DFT results

According to r2SCAN shifted to the HSE06 gap, Li4NH [I41/a] has a refractive index at long wavelengths of 2.07, an electronic permittivity of 4.28, a refractive index at 589 nm of 2.21, a birefringence at long wavelengths of 0.113, a birefringence at 589 nm of 0.151 and a Abbe number of 9.5.